Calculated properties

formula, space group, case, functional, remark, result
BaPt₂BiSb, "P2₁/m, No. 11", -, GGA-PBEsol, -, formation energy -0.74 eV/atom
Au₃Cu, "Pm3̄m, No. 221", "ε_biax = +2% in the (111) plane, all other strains zero", TM, doubtful, N(E) within ~0.2 eV of EF 0.333 states/eV per atom; average Fermi velocity 8.729 10⁵ m/s
AcSbS3, P212121, -, r2SCAN+rVV10, -, formation energy -1.46 eV/atom
Cu₆GaGe, "P4/mmm, No. 123", (113)-oriented surface, r2SCAN meta-GGA, -, work function 4.74 eV
CrVMoO₇, "P1̄, No. 2", -, r2SCAN+U, -, theoretical energy gap 2.49 eV
Ag₂AuAsS₄, "I4̄, No. 82", -, r2SCAN + SOC, "The undoped crystal's own electrons and holes change the coefficient by 10 μV/K or more up to 10¹⁸ per cm³ at 300 K, up to 10¹⁹ at 600 K and up to 10²⁰ at 900 K, and the second set's often at heavier doping and lower temperature too. Those values, of which some even have their sign reversed, hang on the gap, and on giving electrons and holes the same relaxation time. r2SCAN usually makes a gap too narrow. HSE06 gives these bands a gap of 0.83 eV", "S (undoped, 300 K) -247 uV/K; S (undoped, 600 K) -118 uV/K; S (undoped, 900 K) -86 uV/K"
"Ga–Ge–As–Se glass (17 at.% Ga, 26 at.% Ge, 26 at.% As and 31 at.% Se)", -, -, r2SCAN+rVV10, a learned potential made the glass; this method failed its lab check; its conductivities tend to be low, harmonic (Allen-Feldman) thermal conductivity at 600 K 0.235 W/m·K
ordered Si₃.₅Ge₂.₅C, "C2, No. 5", "Sn substituting for Si (site 4 of 4), site fraction 1/21", r2SCAN+SOC, doubtful: it includes the strain energy of another functional's geometry, energy of substitution 0.58 eV
HoNi2Si2, I4/mmm, -, r2SCAN meta-GGA, -, hyperbolic spectral bandwidth Δ(ħω) 0.00 eV; mean interband ε″ (800–2500 nm) 28
Sc₃Zn₃O, "Fd3̄m, No. 227", (211)-oriented surface, r2SCAN meta-GGA, -, surface energy per unit area 1.59 J/m²
antimony oxybromide (SbOBr), "C2/m, No. 12", -, r2SCAN+rVV10, -, formation energy -1.13 eV/atom
"tetragonal CuGaSe₂(110) on a tetragonal Ga₂AsP(112) [zincblende (110)] substrate, fit 2", -, -, r2SCAN+rVV10 with HSE06 band edges, not checked against measurements, valence band offset (CuGaSe₂ relative to Ga₂AsP) -0.15 eV; conduction band offset (CuGaSe₂ relative to Ga₂AsP) -0.54 eV
Cs₂PdSe₂, "Immm, No. 71", -, r2SCAN+rVV10, -, cell volume per atom 31.7 Å^3/atom
Zr2FeN, P21/m, -, r2SCAN meta-GGA, -, shear elastic modulus 48 GPa; elastic modulus 130 GPa
PtTe, "R3̄m, No. 166", -, vdW-DF3-opt2, -, net spin moment 0.00 μB/atom
Sr₂FeSnO₆, "Fm3̄m, No. 225", -, r2SCAN+U, -, free-carrier plasma energy without interband screening 1.97 eV; solar absorptance at zero transmittance 74 %; visible transmittance T_vis at a film thickness of 10 nm 87 %; mean interband ε″ (800–2500 nm) 7.9
In₂B₄PSb₅, "P3m1, No. 156", -, DFT-LDA, -, N(E) within ~0.4 eV of EF 0.341 states/eV per atom
SnBi₂Sb, "R3̄m, No. 166", -, r2SCAN+rVV10, -, shear elastic modulus 24.0 GPa; elastic modulus 62.9 GPa; Poisson's ratio ν 0.31; theoretical density 8.76 g/cm³; hydrostatic bulk modulus 56.2 GPa; universal anisotropy index A^U 4.4
silver subfluoride (Ag2F), P-3m1, -, r2SCAN meta-GGA, -, mean atoms-in-molecules (AIM) basin volume for Ag 16.6 Å³; mean atoms-in-molecules (AIM) basin volume for F 11.3 Å³
Mg2RuZn, Imm2, -, GGA-PBEsol, -, lowest optical-branch frequency at the BZ center (negative for an imaginary mode) 94.88 cm^-1; electron-phonon mass enhancement parameter λ 0.373; mean free path le of conduction electrons at 300 K 6.873 nm
Ca2MoO4, Pbca, at 300 K, r2SCAN+U, -, "phonon thermal conductivity in the a direction inside one 100 nm grain 4.5 W/m·K; single-grain lattice thermal conductivity κl (b axis, 100 nm grain) 4.4 W/m·K; lattice thermal conductivity κL of an individual 100 nm crystallite along the c axis 3.8 W/m·K"
Po₃Bi₂, "R3̄m, No. 166", "two-dimensional structure, 3-layer slab", r2SCAN+D4, -, conduction band minimum below the vacuum level 4.55 eV
LaAgAl₆, "P4/mmm, No. 123", -, r2SCAN meta-GGA, -, lanthanum electric field gradient (Vzz) 4.72 ×10²¹ V/m²; ηQ(La) 0.00; size of the La NMR quadrupolar coupling CQ 23.5 MHz; highest nuclear quadrupole resonance frequency of lanthanum 5.04 MHz; silver electric field gradient (Vzz) 4.65 ×10²¹ V/m²; ηQ(Ag) 0.00
Nb₃SiS₆, "P6₃22, No. 182", -, r2SCAN meta-GGA, -, cell volume per atom 18.2 Å^3/atom
K₂LiTmCl₆, "P2₁/c, No. 14", -, r2SCAN+rVV10, -, formation energy -2.47 eV/atom
anatase-type TiO₂(101)–Ru(0001) interface, -, -, r2SCAN+rVV10, this method failed a lab check: a work of adhesion's change between two substrates, work of separation 1.38 J/m²; work of adhesion (capped at twice the metal surface energy) 1.38 J/m²; equilibrium wetting angle θeq 125 °
V6Mo3Mn, P21/m, -, r2SCAN meta-GGA, -, mean atoms-in-molecules (AIM) charge on V 0.50 e; mean atoms-in-molecules (AIM) charge on Mo -0.77 e; mean atoms-in-molecules (AIM) charge on Mn -0.66 e
TiRu₂CN₂, "Cm, No. 8", -, r2SCAN meta-GGA, -, N(E) within ~0.2 eV of EF 0.468 states/eV per atom
SrCu2O3, Cmmm, -, r2SCAN meta-GGA, without LO-TO splitting, ω_max(Γ) 601 cm^-1
AgMn₂InSe₄, "I4̄2m, No. 121", -, r2SCAN+rVV10, -, averaged Ag self-IFC 51 N/m; averaged Mn self-IFC 102 N/m; averaged In self-IFC 141 N/m; averaged Se self-IFC 121 N/m
Nb₃Mo₂WC₂N₄, "Cm, No. 8", -, MACE-MPA-0 (machine-learned potential), without LO-TO splitting, ω_max(Γ) 609 cm^-1
LaPuO₅, "C2/c, No. 15", -, r2SCAN+U, -, magnitude of the Pu spin magnetic moment with spin-orbit coupling 0.98 μB